Computed values

Calculations on SrAu2(SO4)4 (space group C2/c) with r2SCAN yield a G of 12.4 GPa, a tensile modulus of 31.6 GPa, a Poisson ratio of 0.28, a mass density of 3.90 g/cm³, a bulk modulus of 17.2 GPa and a universal anisotropic index of 4.2.
Calculations on PdZnAl4 (space group I41/amd) with r2SCAN yield a G of 49.1 GPa, a tensile modulus of 127 GPa, a Poisson ratio of 0.29, a mass density of 4.52 g/cm³, a bulk modulus of 101 GPa and a universal anisotropic index of 0.29.